Computed values

According to DFT (r2SCAN), CaYCuS3 (calcium yttrium copper sulfide) (space group Cmcm, #63) has an energy above the convex hull of 0.0 meV atom⁻¹, a cohesive energy per atom of 5.06 eV atom⁻¹ and a calculated density of 3.87 g/cm³.